Computed values

Ca/AlP(110) Schottky contact by r²SCAN with HSE06 band edges (remark: this method failed a lab check: a barrier's change between two contacts on one III–V crystal; this method failed a lab check: a barrier's change between two nitrides or other such compounds on Si or Ge) → n-SBH 0.47 eV, p-SBH 1.79 eV
Pd(001) on La-ended La2SiO5(010) (X1 oxyorthosilicate structure) by r²SCAN+rVV10 with HSE06 band edges → n-SBH 3.17 eV
Si channel with an a-Ta0.7La0.3O2.2 dielectric by r²SCAN with hybrid band edges (remark: a learned potential made the glass; this method failed its lab check) → conduction band offset E_c(insulator) − E_c(semiconductor) 1.261 eV, valence band offset E_v(semiconductor) − E_v(insulator) 3.346 eV
P63/mmc NbSe2(0001) on I-42d CuGaTe2(103) by r²SCAN+rVV10 with HSE06 band edges (remark: this method failed a lab check: a barrier's change between two metals on one substrate) → n-SBH 1.00 eV, p-SBH 0.196 eV
InP channel with an a-Be0.6Zr0.4O1.4 dielectric by r²SCAN with hybrid band edges (remark: a learned potential made the glass; this method failed its lab check) → conduction band offset E_c(insulator) − E_c(semiconductor) 2.793 eV, valence band offset E_v(semiconductor) − E_v(insulator) 2.324 eV
orthorhombic Y4C5(010)/cubic C(111) by r²SCAN+rVV10 with HSE06 band edges (remark: this method failed a lab check: a barrier's change between two metals on one substrate) → n-SBH 3.95 eV, p-SBH 1.35 eV
orthorhombic Ru5Si3(010)/cubic SrO(100) by r²SCAN+rVV10 with HSE06 band edges (remark: this method failed a lab check: a barrier's change between two metals on one substrate) → n-SBH 2.03 eV, p-SBH 2.75 eV
Sb/AlSb(001) Schottky contact by r²SCAN with HSE06 band edges (remark: this method failed a lab check: a barrier's change between two contacts on one III–V crystal; this method failed a lab check: a barrier's change between two nitrides or other such compounds on Si or Ge) → n-SBH 0.626 eV, p-SBH 0.945 eV